First-principles data

crystal, theory, electron barrier from the first layer into the second [eV], hole barrier from the first layer into the second [eV], theoretical first layer's gap [eV], theoretical second layer's gap [eV]
"InP0.25As0.75/InP heterojunction, (001) orientation, at the in-plane lattice constant of InP", HSE06 + SOC, 0.352, 0.462, 0.570, 1.384